- As1 In4 P3 (space group I-42m, no. 121): HSE06+D3 calculated band-gap energy 1.3 eV
- Ag2 Er1 Gd1 S4 (space group Cmm2, no. 35): HSE (remark: 4f levels left out) calculated band-gap energy 2.2 eV
- Ca1 La1 O4(010) slab (space group Cm, no. 8), 8.0 Å film: GGA-PBEsol calculated band-gap energy 0.0 eV
- Na2CuNbS4 (space group P-42m): HSE calculated band-gap energy 3.0 eV
- Au1 O4 P1 (space group C2/c, no. 15): HSE calculated band-gap energy 3.6 eV
- Cd1 Hg3 S2 Se2 (space group Cmm2, no. 35), on the lattice of Hg3ZnS2Se2: HSE calculated band-gap energy 0.6 eV
- Ge1 S4 Sn2 (space group P2<sub>1</sub>/m, no. 11): HSE calculated band-gap energy 1.7 eV
- MnPtSe4 (space group C2/m): HSE03 calculated band-gap energy 0.0 eV
- Ag1 Al2 Cu1 Se4 (space group I-42m, no. 121): B3LYP calculated band-gap energy 2.2 eV
- Hf1 Se1 (space group P6<sub>3</sub>/mmc, no. 194): r²SCAN calculated band-gap energy 0.0 eV
- Bi3 Se4 (space group R-3m, no. 166): TM calculated band-gap energy 0.0 eV
- Ca4BiSbS (space group I4mm): r2SCAN+rVV10 calculated band-gap energy 1.1 eV
- BaCoNiP2 (space group I-4m2): HSE calculated band-gap energy 0.0 eV
- Ag1 Br2 Cl1 Na2 (space group I4/mmm, no. 139): HSE calculated band-gap energy 3.6 eV
- Ni3 Pt7 (space group P-1, no. 2): HSE calculated band-gap energy 0.0 eV
- Al1 Ti1 V1 (space group C2/m, no. 12): r²SCAN calculated band-gap energy 0.0 eV
- Dy7 F9 S6 (space group C2/m, no. 12), no spin: r2SCAN+rVV10 (remark: 4f levels left out) calculated band-gap energy 1.7 eV
- Hf1 Nb2 Ta8 (space group C2/m, no. 12): r²SCAN calculated band-gap energy 0.0 eV
- Ga1 O6 Pb1 Te1 (space group P-31c, no. 163): r²SCAN calculated band-gap energy 0.0 eV
- brookite TiO<sub>2</sub>, +6.75% shear strain between [100] and [001]: AM05 calculated band-gap energy 2.4 eV; vs observed: unstrained TiO2 (brookite, Pbca): band gap = 3.2 eV (direct)
- Cd1 Cu4 Ge2 S2 Se6 Zn1 (space group Cm, no. 8), at 4.5 GPa: r²SCAN calculated band-gap energy 0.4 eV
- Ag1 Cd1 O2 (space group C2/m, no. 12): HSE calculated band-gap energy 0.7 eV
- C15H12BF4N3O (space group P-1): HSE calculated band-gap energy 2.7 eV
- I-Cu<sub>2</sub>WSe<sub>4</sub>: HSE calculated band-gap energy 2.0 eV